Cd$_{5}$OS$_{4}$ (space group I$\bar{4}$m2) by SevenNet-0 (machine-learned potential) => bulk modulus 58 GPa
Zr$_{4}$K$_{2}$O$_{3}$N$_{3}$ (space group P$\bar{3}$m1) by r²SCAN => bulk modulus 142 GPa
PtPd$_{3}$Ca$_{2}$ (space group R$\bar{3}$m) by r²SCAN => bulk modulus 115 GPa
Al$_{2}$RhCo (space group Fm$\bar{3}$m) by r²SCAN => bulk modulus 187 GPa